formula	space group	method	result
Au1 Bi1 Te2	R-3m, no. 166	PET-MAD-S 1.6 (machine-learned potential)	cell volume (hexagonal axes, Z = 3) 344.4 Å³
Cd2MgSSe2	P3m1	HSE06 hybrid DFT	unit-cell volume 161.2 Å³; number of atoms in the cell 6; volume per atom 26.87 Å³
Pt2B	P4/mmm	r2SCAN meta-GGA	unit-cell volume 38.86 Å³; number of atoms in the cell 3
Cs2KTeH	P4/mmm	PBE+D3(BJ)	unit cell volume (Z = 1) 188.8 Å³
Ga4 Li2 Mg5 Te12	Pc, no. 7	r2SCAN meta-GGA	unit cell volume (46 atoms) 1483 Å³; volume per atom 32.24 Å³
O1 Sr1	P4/nmm, no. 129	r²SCAN+D3(BJ)	unit cell volume 65.06 Å³; number of atoms in the cell 4; volume per atom 16.27 Å³
S3 Y2	Fddd, no. 70	DFT (PBEsol)	volume of the conventional unit cell 2011 Å³; number of atoms in the cell 80; volume per atom 25.13 Å³
Y2AsTe	R-3m	OFR2	unit cell volume (hexagonal axes, 12 atoms) 313.8 Å³; volume per atom 26.15 Å³
P1 W1	Fm-3m, no. 225	r2SCAN meta-GGA	volume of the unit cell 120.8 Å³; number of formula units Z 4; volume per atom 15.10 Å³
Ga4TeSe2S	Pm	rVV10	conventional cell volume 212.8 Å³; number of formula units Z 1
K3Br2Cl	Cmcm	DFT-LDA	cell volume (24 atoms) 724.8 Å³
O6 Rb1 Re1 Ta1	Imma, no. 74	r²SCAN+rVV10	unit cell volume 544.3 Å³; number of atoms in the cell 36